Computed values

With r²SCAN+rVV10 with HSE06 band edges, we obtain for Pnma LaGaO3(110) on P3121 GeO2(10-10) a valence offset (film less substrate) of 1.41 eV and a conduction offset (film less substrate) of 1.49 eV.